formula  symmetry  theory  result
Sr2MnTaO6  I4/mmm  r2SCAN+U  cell volume V 251.8 Å³; number of formula units Z 2; volume per atom 12.59 Å³
Ag2TeSO6  Cm  r2SCAN+D3(BJ)  cell volume V (20 atoms) 311.3 Å³